Calculated properties

Formula & Symmetry & Theory & Remark & Result & lab value \\
\hline
cubic zirconium(IV) nitride & - & GW (G₀W₀@r2SCAN) & - & theoretical VBM–CBM gap 1.47 eV & band gap 1.6 eV (cubic (c-Zr3N4)) \\
Er$_{3}$Ru$_{4}$Si$_{12}$ & #64 & r²SCAN & metallic, and in good metals electrons carry most of the heat & ratio of bulk to shear moduli (K/G) 1.53; longitudinal acoustic velocity 6.58 km s⁻¹; transverse acoustic velocity 3.89 km s⁻¹; average sound velocity 4.31 km s⁻¹; Debye temperature (Θ$_{D}$) 511 K; κ$_{L}$,min 1.3 W m-1 K-1 & - \\